Computed values

Compound, Space group, Method, Volume of the conventional unit cell [Å³], Number of formula units Z
Be8RhTa3, "P3m1, no. 156", DFT (r2SCAN), 130.7, 1
Pb2SSe2Zn, "Imm2, no. 44", DFT (r2SCAN), 332.6, 2